Calculated properties

Rb2HgO2 (I4/mmm), holes; HSE06 + spin-orbit coupling; max. power factor/τ (T = 300 K) 17 ×10¹⁰ W/(m K² s); max. power factor/τ (T = 600 K) 31 ×10¹⁰ W/(m K² s); max. power factor/τ (T = 900 K) 33 ×10¹⁰ W/(m K² s)
hexagonal Ti4SnN2Se (P-6m2); r²SCAN; ρ × λ (worst axis) 33.1 ×10⁻¹⁶ Ω m²
orthorhombic HfRhIn (Cmcm); r²SCAN; interband ε2 at 3 eV 14; interband ε2 at 5 eV 11
monoclinic La3Mg7Cu4 (C2/m); r²SCAN; interband ε2 at 0.5 eV 99; interband ε2 at 0.75 eV 63; interband ε2 at 1 eV 46; interband ε2 at 1.25 eV 34; interband ε2 at 1.5 eV 23; interband ε2 at 2 eV 14
orthorhombic FePtO4 (Cmmm); r²SCAN+U; real part of the dielectric function at 633 nm 6.1; imaginary part of the relative permittivity at 633 nm 2.8
trigonal Cs3K2PuF9 (P-3m1); HSE; calculated band gap 3.98 eV
monoclinic MnSnF4 (C2); r²SCAN+U+rVV10 shifted to the HSE06 gap; index of refraction at 589 nm approximately perpendicular to the bc-plane 1.72; principal index of refraction at λ = 589 nm with vibration direction 8° from c 1.76; index of refraction along b at a wavelength of 589 nm 1.80
orthorhombic Zn3Al (Pmmm); r²SCAN; density of states at the Fermi level 0.27 per eV per atom
monoclinic WV2N (C2/m); HSE (remark: doubtful: it includes the strain energy of another functional's geometry); formation energy per atom -0.62 eV/atom
tetragonal La2MgAu4Zn3 (P-4m2); r²SCAN; bare intraband plasma frequency ħω_p 4.80 eV; minimum unscreened ħω_p over polarizations 3.95 eV; lowest plasmon energy 10.57 eV; Q_LSP (−ε′/ε″) at 633 nm 0.79; αs (opaque sample) 31 %; luminous transmittance T_lum for a 10 nm thin film 39 %
CaSn7 (Fm-3m); r²SCAN; 5s orbital population per Sn atom (occupied states) 1.7; EF-referenced center of mass of the occupied Sn 5s partial DOS -6.68 eV; 5p orbital population per Sn atom (occupied states) 2.4; EF-referenced center of mass of the occupied Sn 5p partial DOS -3.18 eV
In3AlSb4 (P-43m); r²SCAN+rVV10; η of the EFG at Sb 0.00; absolute value of the nuclear quadrupole coupling constant of antimony 33.6 MHz; highest pure quadrupole resonance frequency of antimony 10.1 MHz
tetragonal MnCoAl2 (P4/mmm); r²SCAN; Mn-site Vzz -0.80 ×10²¹ V/m²; η of the EFG at Mn 0.00; absolute value of the nuclear quadrupole coupling constant of manganese 6.41 MHz; highest pure quadrupole resonance frequency of manganese 1.92 MHz; Co-site Vzz 3.49 ×10²¹ V/m²; η of the EFG at Co 0.00
cubic Cs2LiScAt6 (Fm-3m); r²SCAN+rVV10; formation energy per atom -1.34 eV/atom
monoclinic SrLaMnTaO6 (Pc); r²SCAN+U; magnetization M 0.00 Bohr magnetons per atom
monoclinic LuSnF7 (P21/c); r²SCAN; shear modulus μ 40 GPa; Young's modulus 97 GPa